Compound  Space group  System  Functional  Remark  Result
zircon-type BVO  -  vacancy on the vanadium sublattice (v$_{\mathrm{V}}$), Δμ at the growth limit of lowest defect ΔH$_{f}$  r²SCAN with HSE06 band edges  -  formation energy with Fermi level at valence band top (charge 0) 5.08 eV; formation energy with Fermi level at valence band top (charge -1) 6.92 eV; formation energy with Fermi level at valence band top (charge -4) 11.85 eV; formation energy with Fermi level at valence band top (charge -5) 12.43 eV
tetragonal CuBaSeF  P4/nmm  barium-on-copper antisite (Ba$_{\mathrm{Cu}}$), Δμ at the growth limit of lowest defect ΔH$_{f}$  r²SCAN with HSE06 band edges  further charges may be stable  formation energy with Fermi level at valence band top (charge +1) 3.24 eV; formation energy with Fermi level at valence band top (charge -1) 7.57 eV
rutile germania  P4$_{2}$/mnm  nitrogen-for-oxygen substitution (N$_{\mathrm{O}}$), Δμ at the growth limit of lowest defect ΔH$_{f}$  r²SCAN with HSE06 band edges  -  formation energy with Fermi level at valence band top (charge +1) 2.97 eV; formation energy with Fermi level at valence band top (charge 0) 2.59 eV; formation energy with Fermi level at valence band top (charge -1) 4.97 eV
orthorhombic lutetium zirconium oxide Lu$_{2}$ZrO$_{5}$  Cmcm  zirconium interstitial (Zr$_{\mathrm{i}}$), Δμ at the growth limit of lowest defect ΔH$_{f}$  r²SCAN with HSE06 band edges  further charges may be stable  formation energy with Fermi level at valence band top (charge +3) -9.71 eV; formation energy with Fermi level at valence band top (charge +2) -5.69 eV; formation energy with Fermi level at valence band top (charge +1) -1.73 eV; formation energy with Fermi level at valence band top (charge 0) 3.02 eV; formation energy with Fermi level at valence band top (charge -1) 8.31 eV
hexagonal AgLa$_{3}$SiS$_{7}$  P6$_{3}$  strontium-for-silver substitution (Sr$_{\mathrm{Ag}}$), Δμ at the growth limit of lowest defect ΔH$_{f}$  r²SCAN with HSE06 band edges  -  formation energy with Fermi level at valence band top (charge +1) 0.44 eV; formation energy with Fermi level at valence band top (charge 0) 3.17 eV
RbTi2Br9  P2/c  V on Ti's site, in equilibrium with the phases into which the crystal would decompose  r²SCAN+rVV10 with HSE06 band edges  -  formation energy with Fermi level at valence band top (charge +1) 0.59 eV; formation energy with Fermi level at valence band top (charge 0) 1.20 eV; formation energy with Fermi level at valence band top (charge -1) 2.95 eV
Ge3F8  P21/c  Ge vacancy, site 4e at 0.37 0.09 0.33, in the growth that favours it most  r²SCAN+rVV10 with HSE06 band edges  further charges may be stable  formation energy with Fermi level at valence band top (charge 0) 2.10 eV; formation energy with Fermi level at valence band top (charge -1) 4.78 eV; formation energy with Fermi level at valence band top (charge -2) 6.33 eV
trigonal Mg$_{2}$SeS  P3m1  aluminum-for-magnesium substitution (Al$_{\mathrm{Mg}}$), Wyckoff 1b, x = 1/3, y = 2/3, z = 0.48, at the chemical potential limit most favourable to the defect  r²SCAN with HSE06 band edges  further charges may be stable  formation energy with Fermi level at valence band top (charge +1) -2.44 eV; formation energy with Fermi level at valence band top (charge -1) 5.30 eV
triclinic ruthenium tetraphosphide  -  vacancy on the ruthenium sublattice (V$_{\mathrm{Ru}}$), 2i site at (0.06, 0.63, 0.33), under the growth conditions most favorable for the defect  r²SCAN with HSE06 band edges  further charges may be stable  formation energy with Fermi level at valence band top (charge -1) 2.67 eV; formation energy with Fermi level at valence band top (charge -2) 3.93 eV
orthorhombic calcium orthostannate  Pbam  neodymium-for-calcium substitution (Nd$_{\mathrm{Ca}}$), Δμ at the growth limit of lowest defect ΔH$_{f}$  r²SCAN with HSE06 band edges  -  formation energy with Fermi level at valence band top (charge +1) -2.93 eV; formation energy with Fermi level at valence band top (charge 0) 1.52 eV; formation energy with Fermi level at valence band top (charge -1) 6.35 eV
monoclinic strontium thiocyanate  C2/c  oxygen-for-nitrogen substitution (O$_{\mathrm{N}}$), host decomposition products as atomic reservoirs  r²SCAN with HSE06 band edges  -  formation energy with Fermi level at valence band top (charge +1) -0.68 eV; formation energy with Fermi level at valence band top (charge 0) 1.76 eV; formation energy with Fermi level at valence band top (charge -1) 5.10 eV
orthorhombic thallium tantalum sulfide TlTaS$_{3}$  Pnma  sulfur interstitial (S$_{\mathrm{i}}$), Δμ at the growth limit of lowest defect ΔH$_{f}$  r²SCAN with HSE06 band edges  further charges may be stable  formation energy with Fermi level at valence band top (charge +4) -1.15 eV; formation energy with Fermi level at valence band top (charge +3) -0.77 eV; formation energy with Fermi level at valence band top (charge +2) -0.35 eV; formation energy with Fermi level at valence band top (charge +1) 0.66 eV; formation energy with Fermi level at valence band top (charge 0) 1.16 eV
rhombohedral VCu$_{3}$Te$_{3}$S  R3m  magnesium-for-copper substitution (Mg$_{\mathrm{Cu}}$), Δμ at the growth limit of lowest defect ΔH$_{f}$  r²SCAN with HSE06 band edges  further charges may be stable  formation energy with Fermi level at valence band top (charge +1) 1.30 eV; formation energy with Fermi level at valence band top (charge 0) 1.59 eV
chalcopyrite BeSiN2  I-42d  P on Si's site, in the growth that favours it most  r²SCAN with HSE06 band edges  -  formation energy with Fermi level at valence band top (charge +1) -3.00 eV; formation energy with Fermi level at valence band top (charge 0) 1.79 eV
tetragonal mercury zinc sulfide HgZnS$_{2}$  P-4m2  sulfur-on-mercury antisite (S$_{\mathrm{Hg}}$), Δμ at the growth limit of lowest defect ΔH$_{f}$  r²SCAN with HSE06 band edges  -  formation energy with Fermi level at valence band top (charge +2) 1.01 eV; formation energy with Fermi level at valence band top (charge +1) 1.04 eV; formation energy with Fermi level at valence band top (charge 0) 1.51 eV; formation energy with Fermi level at valence band top (charge -1) 3.22 eV; formation energy with Fermi level at valence band top (charge -2) 4.38 eV
zircon-type ScVO4  I41/amd  Cl on O's site, in the growth that favours it most  r²SCAN with HSE06 band edges  further charges may be stable  formation energy with Fermi level at valence band top (charge +1) -0.62 eV; formation energy with Fermi level at valence band top (charge 0) 2.50 eV